Computed values

NpPa2O6 in P-3m1 by r2SCAN => magnetisation μ0M 0.094 T, spin polarisation P(EF) 99 %
IrCo2La6 in P-31m by r2SCAN+rVV10 => magnetisation μ0M 0.021 T, spin polarisation P(EF) 8 %
Co3O2(BO3) in Pbam by r2SCAN+U => magnetisation μ0M 0.42 T
GaCu2La in P6_3/mmc by r2SCAN => magnetisation μ0M 0.033 T, spin polarisation P(EF) 31 %
Zn4Ag3Mn in P4/mmm by r2SCAN => magnetisation μ0M 0.35 T, spin polarisation P(EF) -13 %
LiVI4 in P-1 by r2SCAN+U+rVV10 => magnetisation μ0M 0.12 T
K3CeAc2O6 in C2/m by r2SCAN+U => magnetisation μ0M 0.050 T
Np2RbCl8 in P-1 by r2SCAN+U => magnetisation μ0M 0.28 T, spin polarisation P(EF) 100 %
Hf5Sc3 in Pmm2 by r2SCAN => magnetisation μ0M 0.016 T, spin polarisation P(EF) -3 %
InNi5La in P6_3/mmc by r2SCAN => magnetisation μ0M 0.16 T, spin polarisation P(EF) -38 %
RuFe5Ta6 in Cmmm by r2SCAN => magnetisation μ0M 0.38 T, spin polarisation P(EF) 62 %
VMo2Te4Se2 in P3m1 by r2SCAN+rVV10 => magnetisation μ0M 0.055 T, spin polarisation P(EF) 42 %
Eu2SbH in P4/nmm by r2SCAN => magnetisation μ0M 1.63 T, spin polarisation P(EF) 100 %
AcMnCsBr6 in P-31c by r2SCAN+U+rVV10 => magnetisation μ0M 0.16 T
InBa2F8 in P-1 by r2SCAN => magnetisation μ0M 0.067 T
LiGdC2O6 in C2/c by r2SCAN => magnetisation μ0M 0.78 T
GaSrF6 in Fm-3m by r2SCAN => magnetisation μ0M 0.074 T, spin polarisation P(EF) -100 %
Sc2CeRb3Te6 in C2/m by r2SCAN+rVV10 => magnetisation μ0M 0.027 T
EuFrO2 in P6_3/mmc by r2SCAN => magnetisation μ0M 0.87 T
SnNi2La5 in I4/mcm by r2SCAN => magnetisation μ0M 0.022 T, spin polarisation P(EF) 8 %
Pt14PdV in P4/mmm by r2SCAN => magnetisation μ0M 0.010 T, spin polarisation P(EF) 15 %
Np2KI6 in P-31m by r2SCAN+rVV10 => magnetisation μ0M 0.26 T, spin polarisation P(EF) 100 %
Ni10TaCa in Pmmm by r2SCAN => magnetisation μ0M 0.28 T, spin polarisation P(EF) -47 %
Cr5FrTe8 in C2/m by r2SCAN+rVV10 => magnetisation μ0M 0.45 T, spin polarisation P(EF) 96 %
LaMn2Si2B in P4/mmm by r2SCAN => magnetisation μ0M 0.67 T, spin polarisation P(EF) -4 %
Ga2ScBa3O8 in C2/m by r2SCAN => magnetisation μ0M 0.054 T
Li3Ni5OF11 in P1 by r2SCAN+U => magnetisation μ0M 0.34 T
NpMn2Li3Se6 in C2/m by r2SCAN => magnetisation μ0M 0.56 T, spin polarisation P(EF) 100 %
K2NaO4 in Ibam by r2SCAN => magnetisation μ0M 0.11 T, spin polarisation P(EF) -100 %
NbTa2Te2S4 in P3m1 by r2SCAN+rVV10 => magnetisation μ0M 0.031 T, spin polarisation P(EF) -55 %
Ce4N2Te2S in C2/m by r2SCAN => magnetisation μ0M 0.20 T, spin polarisation P(EF) 84 %
CuPdFe in C2/m by r2SCAN => magnetisation μ0M 1.01 T, spin polarisation P(EF) -43 %